{"compound": "UNiB₄", "space_group": "I4/mmm, tetragonal", "method": "r²SCAN", "mean Bader charge (U) [e]": 1.79, "mean Bader charge (Ni) [e]": -0.08, "mean Bader charge (B) [e]": -0.43}
{"compound": "Sc₅Si₂Se₂", "space_group": "Cmce, orthorhombic", "method": "r²SCAN", "volume [Å³ per atom]": 19.3}
{"compound": "BaCaGa4O8", "space_group": "Imm2", "system": "electrons", "method": "HSE06 with spin–orbit coupling", "Seebeck coefficient at 300 K (doping 1e+18 per cm³) [μV/K]": -366, "Seebeck coefficient at 300 K (doping 1e+19 per cm³) [μV/K]": -179, "Seebeck coefficient at 300 K (doping 1e+20 per cm³) [μV/K]": -52}
{"compound": "ZrAs₂O₆F₂", "space_group": "P3̄m1, trigonal", "system": "at 4 gigapascals", "method": "evGW@r²SCAN", "calculated band gap [eV]": 7.45}
{"compound": "Fr2LiLuCl6", "space_group": "Fm-3m", "method": "r²SCAN+rVV10", "mean electron effective mass [electron masses]": 1.50}
{"compound": "C54 TiGe₂(001) surface", "space_group": "Fddd, orthorhombic", "method": "r²SCAN", "work function [eV]": 4.18}
{"compound": "ZrAu2Zn", "space_group": "Fm-3m", "method": "r²SCAN", "reflectance (450 nm) [%]": 45, "reflectance (550 nm) [%]": 47, "reflectance (633 nm) [%]": 47, "reflectance (650 nm) [%]": 48}
{"compound": "Pd6TeSe3", "space_group": "R3", "method": "PBEsol", "density of states within about 0.4 eV of the Fermi level [states/eV per atom]": 0.369, "shear modulus (Hill average) [GPa]": 33.87, "Young's modulus (Hill average) [GPa]": 91.62, "highest zone-centre vibration of the computed cell [cm⁻¹]": 219.9, "energy of mixing from Pd3Te2 and Pd3Se2 in the R32 structure [meV/atom]": 2.719, "Poisson's ratio (Hill average)": 0.352}
{"compound": "CsCuHgS₂", "space_group": "P2/c, monoclinic", "method": "r²SCAN+rVV10", "field gradient Vzz (Cs) [×10²¹ V/m²]": 6.03, "field gradient's asymmetry (Cs)": 0.29, "quadrupole coupling size (Cs) [MHz]": 0.500, "highest NQR line (Cs) [MHz]": 0.106, "field gradient Vzz (Cu) [×10²¹ V/m²]": -10.8, "field gradient's asymmetry (Cu)": 0.31}
{"compound": "CuAl₂SiTe₆", "space_group": "P2₁, monoclinic", "method": "r²SCAN+rVV10", "density [g/cm³]": 4.78, "energy above competing phases [meV/atom]": 35, "cohesive energy [eV/atom]": 3.43}
{"compound": "Pt2GeO6", "space_group": "C2/m", "system": "at 300 K", "method": "r²SCAN+rVV10", "cubic forces at classical thermal displacements percent of harmonic": 12, "four phonon percent of heat carrying phonons scattering": 3, "tunnelling percent of conductivity": 0.00}
{"compound": "Zr2Al4C5", "space_group": "R-3m", "system": "(0001) surface", "method": "r²SCAN", "surface energy [J/m²]": 1.19}
{"compound": "Gd5Ga3", "space_group": "P4/ncc", "method": "r²SCAN", "electrons per atom (filled shells, Ga 4p)": 2.4, "band centre from the Fermi level (filled shells, Ga 4p) [eV]": -1.47}
{"compound": "PdAuSn₄", "space_group": "P4/mmm, tetragonal", "method": "PBEsol", "lowest optical phonon at the zone centre (negative if imaginary) [cm⁻¹]": 41.75, "resistivity from phonons at 300 K (in the basal plane) [μΩ cm]": 16.94, "resistivity from phonons at 300 K (along c) [μΩ cm]": 15.15, "electron-phonon coupling constant λ": 0.568, "electrons' mean free path at 300 K [nm]": 7.481}
{"compound": "LaRh₄Ga₆", "space_group": "P6̄m2, hexagonal", "method": "r²SCAN", "width of hyperbolic range [eV]": 0.00, "mean interband ε2 from 800 to 2500 nm": 52}
{"compound": "HfZr₂TiO₈", "space_group": "P4̄2m, tetragonal", "system": "+1% (100) biaxial strain", "method": "PBEsol", "remark": "without LO-TO splitting", "highest zone-center phonon frequency [cm⁻¹]": 720}
{"compound": "L12 CrPt₃", "space_group": "Pm3̄m, cubic", "system": "under biaxial strain of +2.25% in the (110) plane, other dimensions fixed", "expt.": "unstrained CrPt3 (Pm-3m): ordered moment = 2.22 μB (for Cr, 300 K, ordered alloy)", "method": "r²SCAN+SOC", "density of states within about 0.2 eV of the Fermi level [states/eV per atom]": 1.281, "largest spin moment on one atom [μB]": 3.323, "largest orbital moment on one atom, in size [μB]": 0.155}
{"compound": "NbW₃Se₇Te", "space_group": "P3m1, trigonal", "method": "r²SCAN+D3(BJ)", "formation energy [eV per atom]": -0.62}
{"compound": "Cs₂CdZnSb₂", "space_group": "Ibam, orthorhombic", "method": "r²SCAN+rVV10", "field gradient Vzz (Cs) [×10²¹ V/m²]": 0.41, "field gradient's asymmetry (Cs)": 0.14, "quadrupole coupling size (Cs) [MHz]": 0.034, "highest NQR line (Cs) [MHz]": 0.007, "field gradient Vzz (Cd) [×10²¹ V/m²]": -0.49, "field gradient's asymmetry (Cd)": 0.53}
{"compound": "AuRuF₆", "space_group": "R3̄, rhombohedral", "method": "HSE06", "calculated least direct gap [eV]": 1.04}
{"compound": "BaCaMg2Ge2", "space_group": "P-3m1", "method": "r²SCAN", "field gradient Vzz (Ba) [×10²¹ V/m²]": -3.61, "field gradient's asymmetry (Ba)": 0.00, "quadrupole coupling size (Ba) [MHz]": 20.6, "highest NQR line (Ba) [MHz]": 10.3, "field gradient Vzz (Ca) [×10²¹ V/m²]": 0.25, "field gradient's asymmetry (Ca)": 0.00}
{"compound": "glassy Cu-Zr (29 at.% Zr, balance Cu)", "method": "r²SCAN", "remark": "a learned potential made the glass; this method failed its lab check", "total thermal conductivity at 300 K [W/(m K)]": 5.37, "electronic thermal conductivity at 300 K [W/(m K)]": 4.64, "vibrational thermal conductivity at 300 K [W/(m K)]": 0.74}
{"compound": "RbInThCl₆", "space_group": "P3̄1c, trigonal", "method": "r²SCAN+rVV10", "energy above hull [meV/atom]": 86, "cohesive energy [eV/atom]": 4.10, "density [g/cm³]": 3.42, "formation energy with spin-orbit coupling [eV/atom]": -2.131}
{"compound": "glassy Fe-B (29 at.% B, balance Fe)", "method": "r²SCAN", "remark": "a learned potential made the glass", "density [g/cm³]": 7.18}